We ran r²SCAN+U+rVV10 on double perovskite cesium sodium iron chloride and found that its shear modulus is 16.0 GPa, its modulus of elasticity in tension is 40.1 GPa, its Poisson's ratio ν is 0.25, its D_calc is 3.42 g/cm³, its bulk modulus B is 26.9 GPa and its universal anisotropy index A^U is 0.05.
When Y6PtAg5 (space group Cmmm) is calculated with r²SCAN, the shear modulus is 30.3 GPa, the modulus of elasticity in tension is 80.6 GPa, the Poisson's ratio ν is 0.33, the D_calc is 7.54 g/cm³, the bulk modulus B is 78.7 GPa and the universal anisotropy index A^U is 0.06.
We ran r²SCAN on Ba3Ni4In4 (space group No. 217) and found that its shear modulus is 25.5 GPa, its modulus of elasticity in tension is 66.4 GPa, its Poisson's ratio ν is 0.30, its D_calc is 6.89 g/cm³, its bulk modulus B is 55.9 GPa and its universal anisotropy index A^U is 0.39.
When BaPbMg3F10 (space group C2/m) is calculated with r²SCAN, the shear modulus is 36 GPa and the modulus of elasticity in tension is 93 GPa.
We ran r²SCAN+U on NiTiAsO6 (space group No. 163) and found that its shear modulus is 81.4 GPa, its modulus of elasticity in tension is 210 GPa, its Poisson's ratio ν is 0.29, its D_calc is 5.08 g/cm³, its bulk modulus B is 158 GPa and its universal anisotropy index A^U is 0.22.
When Mg11Mn2O13 (space group No. 71) is calculated with r²SCAN+U, the shear modulus is 120 GPa, the modulus of elasticity in tension is 290 GPa, the Poisson's ratio ν is 0.21, the D_calc is 3.90 g/cm³, the bulk modulus B is 165 GPa and the universal anisotropy index A^U is 0.17.
We ran r²SCAN on CaAgAl3 (space group I4mm) and found that its shear modulus is 33.2 GPa, its modulus of elasticity in tension is 86.0 GPa, its Poisson's ratio ν is 0.29, its D_calc is 3.72 g/cm³, its bulk modulus B is 69.3 GPa and its universal anisotropy index A^U is 0.65.
When BaAuGa (space group No. 187) is calculated with r²SCAN, the shear modulus is 17.1 GPa, the modulus of elasticity in tension is 45.7 GPa, the Poisson's ratio ν is 0.34, the D_calc is 7.90 g/cm³, the bulk modulus B is 45.8 GPa and the universal anisotropy index A^U is 0.16.
We ran r²SCAN on Y2Ni16Ga (space group R3m) and found that its shear modulus is 79.8 GPa, its modulus of elasticity in tension is 207 GPa, its Poisson's ratio ν is 0.30, its D_calc is 8.39 g/cm³, its bulk modulus B is 170 GPa and its universal anisotropy index A^U is 0.11.
We ran r²SCAN on Y3Ni7Si2 (space group No. 166) and found that its shear modulus is 62.0 GPa, its modulus of elasticity in tension is 162 GPa, its Poisson's ratio ν is 0.31, its D_calc is 7.02 g/cm³, its bulk modulus B is 140 GPa and its universal anisotropy index A^U is 0.28.
When Sn3Mo15Se19 (space group No. 11) is calculated with r²SCAN, the shear modulus is 26 GPa and the modulus of elasticity in tension is 64 GPa.
When ordered Zr0.5Ti1.5As (space group No. 107) is calculated with r²SCAN, the shear modulus is 71.4 GPa, the modulus of elasticity in tension is 184 GPa, the Poisson's ratio ν is 0.29, the D_calc is 6.31 g/cm³, the bulk modulus B is 143 GPa and the universal anisotropy index A^U is 0.59.
When CoNi2Cu2 (space group No. 164) is calculated with r²SCAN, the shear modulus is 79.7 GPa, the modulus of elasticity in tension is 211 GPa, the Poisson's ratio ν is 0.32, the D_calc is 9.24 g/cm³, the bulk modulus B is 196 GPa and the universal anisotropy index A^U is 0.87.
We ran r²SCAN on ZnMnCr4Se8 (space group No. 216) and found that its shear modulus is 33.0 GPa, its modulus of elasticity in tension is 86.6 GPa, its Poisson's ratio ν is 0.31, its D_calc is 5.36 g/cm³, its bulk modulus B is 76.5 GPa and its universal anisotropy index A^U is 0.29.
We ran r²SCAN+U+rVV10 on C2H6CoO6 (space group No. 14) and found that its shear modulus is 12.7 GPa, its modulus of elasticity in tension is 33.4 GPa, its Poisson's ratio ν is 0.32, its D_calc is 2.23 g/cm³, its bulk modulus B is 28.8 GPa and its universal anisotropy index A^U is 1.2.
We ran r²SCAN+rVV10 on BaGa2Te2S2 (space group No. 66) and found that its shear modulus is 16.4 GPa, its modulus of elasticity in tension is 41.7 GPa, its Poisson's ratio ν is 0.27, its D_calc is 4.58 g/cm³, its bulk modulus B is 29.3 GPa and its universal anisotropy index A^U is 1.0.
We ran r²SCAN on Zr3TiSb2P2 (space group No. 156) and found that its shear modulus is 72.5 GPa, its modulus of elasticity in tension is 181 GPa, its Poisson's ratio ν is 0.25, its D_calc is 6.36 g/cm³, its bulk modulus B is 120 GPa and its universal anisotropy index A^U is 0.71.
When Er3AlN (space group No. 221) is calculated with r²SCAN, the shear modulus is 79 GPa and the modulus of elasticity in tension is 188 GPa.
We ran r²SCAN on NiPt2Al4 (space group No. 166) and found that its shear modulus is 52.0 GPa, its modulus of elasticity in tension is 141 GPa, its Poisson's ratio ν is 0.36, its D_calc is 8.94 g/cm³, its bulk modulus B is 167 GPa and its universal anisotropy index A^U is 2.0.
We ran r²SCAN on Nb4Al3 (space group No. 191) and found that its shear modulus is 93.7 GPa, its modulus of elasticity in tension is 236 GPa, its Poisson's ratio ν is 0.26, its D_calc is 6.41 g/cm³, its bulk modulus B is 165 GPa and its universal anisotropy index A^U is 0.10.
We ran r²SCAN+rVV10 on BaMnP2Se8 (space group No. 147) and found that its shear modulus is 24.6 GPa, its modulus of elasticity in tension is 59.8 GPa, its Poisson's ratio ν is 0.22, its D_calc is 5.00 g/cm³, its bulk modulus B is 34.8 GPa and its universal anisotropy index A^U is 0.40.
When Na2PdH2 (space group I4/mmm) is calculated with r²SCAN, the shear modulus is 20.0 GPa, the modulus of elasticity in tension is 49.2 GPa, the Poisson's ratio ν is 0.23, the D_calc is 3.64 g/cm³, the bulk modulus B is 30.2 GPa and the universal anisotropy index A^U is 0.38.
When Ti5MnPt6 (space group Immm) is calculated with r²SCAN, the shear modulus is 96.4 GPa, the modulus of elasticity in tension is 250 GPa, the Poisson's ratio ν is 0.29, the D_calc is 13.3 g/cm³, the bulk modulus B is 202 GPa and the universal anisotropy index A^U is 0.70.
We ran r²SCAN on Ba3Cu2Al9 (space group Immm) and found that its shear modulus is 37.3 GPa, its modulus of elasticity in tension is 89.4 GPa, its Poisson's ratio ν is 0.20, its D_calc is 3.96 g/cm³, its bulk modulus B is 47.7 GPa and its universal anisotropy index A^U is 0.26.